Calculated properties

* B4BiAsSb2 [Amm2]: HSE cell volume V (16 atoms) 277.5 Å³, volume per atom 17.34 Å³
* Te<sub>6</sub>S<sub>3</sub>O<sub>20</sub> [Pmn2<sub>1</sub>, no. 31]: r2SCAN+D4 cell volume V 854.3 Å³, number of atoms in the cell 58